Calculated properties

With r2SCAN+rVV10, we obtain for the (103) surface of ZrSnS3 [Pnma] a γ_surf of 0.3 J m-2.